Calculated properties

Experiment gives GeS2 (phase not stated) a standard entropy of 87.446 J/(mol K) (298.15 K).
Q: What does r²SCAN give for GeS2 [I-42d]?
A: The phonon entropy at 50 K is 9.9 J/(mol K), the phonon entropy at 100 K is 28.5 J/(mol K), the phonon entropy at 200 K is 61.2 J/(mol K), the phonon entropy at 298 K is 85.8 J/(mol K), the phonon entropy at 600 K is 134.4 J/(mol K) and the phonon entropy at 1000 K is 171.9 J/(mol K).

In experiments on CaFe2As2 (I4/mmm), the Sommerfeld coefficient is 5.4 mJ/(mol K²) (single crystal, relaxation calorimetry).
Q: What does PBEsol+DMFT at 600 K with a fixed double counting, paramagnetic give for CaFe2As2 [I4/mmm]?
A: The gap in the paramagnetic DMFT spectral function is 0.0 eV, the correlation-induced mass enhancement calculated with DMFT is 2.72, the linear specific-heat coefficient γ (DMFT, per f.u.) is 35.3 mJ/(mol K²), the largest DMFT instantaneous on-site magnetic moment (z component) is 2.17 μB and the maximum single-axis long-lived local moment of the paramagnetic phase from DMFT is 1.32 μB.